{"formula": "Nd2BiTe4", "sg": "Imma", "xc": "r²SCAN+rVV10", "width of the transparency window above the lowest plasmon [eV]": 0.00, "width of the hyperbolic energy window [eV]": 0.33, "metric chroma (C*)": 3, "CIE 1976 lightness (L*)": 65, "color coordinate a*": -3, "CIELAB b*": 2}
{"formula": "Sr3Pd2P3", "sg": "P-62m", "xc": "DFT (r2SCAN)", "width of the transparency window above the lowest plasmon [eV]": 0.00, "width of the hyperbolic energy window [eV]": 0.58, "metric chroma (C*)": 12, "CIE 1976 lightness (L*)": 61, "color coordinate a*": -7, "CIELAB b*": -9}